With r2SCAN, we obtain for a (101̄0)-oriented surface of hexagonal BaIr₂In₉ (P6/mmm) (top layer BaIn, then 2 In) a work function Φ of 3.65 eV. Calculations on a (3 1 0)-oriented surface of tetragonal Mn₂CoBe (P4₂/mnm) with r2SCAN yield a work function Φ of 4.23 eV.